Simulation summary

Compound	Symmetry	Functional	Result
CuPdBa2P2	P-6m2, hexagonal	DFT-r2SCAN	cell volume V (Z = 1) 143.4 Å³
ZnHg3S2Se2	Pmm2, orthorhombic	DFT-r2SCAN	cell volume V (8 atoms) 207.9 Å³
SnSi3O8	C2/m, monoclinic	DFT (LDA)	cell volume V (24 atoms) 208.1 Å³
AlGaLu2O6	C2/m, monoclinic	DFT (LDA)	cell volume V 210.1 Å³; number of formula units Z 2
FeGeAs2	I-42d	DFT-r2SCAN	cell volume V 353.9 Å³; number of formula units Z 4
Al3HgZn2Sc6	Cmmm, orthorhombic	DFT-PBEsol	cell volume V 454.5 Å³; number of atoms in the cell 24
Co6Re6Si	R-3m, rhombohedral	DFT-r2SCAN	cell volume V (hexagonal axes) 470.3 Å³; number of atoms in the cell 39
Sn2CSi	P3m1, trigonal	DFT-PBE	cell volume V (Z = 1) 87.48 Å³
Al2SrO4	R-3m, rhombohedral	DFT-r2SCAN	cell volume V (hexagonal axes) 1289 Å³; number of atoms in the cell 63
NdTlTe2	R-3m, rhombohedral	r²SCAN+rVV10	cell volume V (hexagonal axes) 432.7 Å³; number of atoms in the cell 12; volume per atom 36.06 Å³
Tl3AsSe3	R3m	PET-MAD-S 1.6 (machine-learned potential)	cell volume V (hexagonal axes, Z = 3) 640.0 Å³
AgCuF5	P-1	DFT-r2SCAN	cell volume V (7 atoms) 92.40 Å³; volume per atom 13.20 Å³
NbWCo6	P-6m2	DFT-PBEsol	cell volume V (Z = 1) 90.30 Å³
MnCu2NiTe4	P-42m	DFT-PBEsol	cell volume V 183.9 Å³; number of atoms in the cell 8; volume per atom 22.99 Å³
SnCs4SeCl4	C2/m, monoclinic	r²SCAN+rVV10	cell volume V 1449 Å³; number of formula units Z 4
NiCs2O2	I4/mmm, tetragonal	r²SCAN+rVV10	cell volume V (10 atoms) 254.5 Å³
La3Sb2S	Immm	r²SCAN+rVV10	cell volume V 379.4 Å³; number of atoms in the cell 12
Nb5AlSn3	Imm2	DFT-r2SCAN	cell volume V 350.5 Å³; number of formula units Z 2
HfV5CN5	P3m1, trigonal	PET-OMAD-S (machine-learned potential)	cell volume V 108.3 Å³; number of formula units Z 1
CoMnTl2Br6	P-3m1, trigonal	PET-OMat-S (machine-learned potential)	cell volume V (10 atoms) 307.1 Å³; volume per atom 30.71 Å³
Nb5Ag	Cmmm	MACE-MPA-0 (machine-learned potential)	cell volume V (12 atoms) 216.8 Å³; volume per atom 18.07 Å³
PtF4	Fdd2	DFT-PBE	cell volume V 549.6 Å³; number of atoms in the cell 40
ZnLa	Pm-3m, cubic	DFT-PBEsol	cell volume V 50.23 Å³; number of formula units Z 1
WNbZrN5	Pbca, orthorhombic	DFT-r2SCAN	cell volume V 844.2 Å³; number of atoms in the cell 64